formula  space group  system  functional  remark  result
amorphous In–Ga–Zn–O (14.3 at.% In, 14.3 at.% Ga, 14.3 at.% Zn and 57.1 at.% O)  -  indium on the gallium site (InGa), mean over sites  HSE06  this method failed its lab check; a learned potential made the glass  (+/0) charge transition level above the VBM 0.43 eV; (+/0) charge transition level below the CBM 2.26 eV
alpha-B  R-3m  interstitial H  HSE06  -  (+/−) charge transition level above the VBM 1.34 eV; (+/−) charge transition level below the CBM 0.76 eV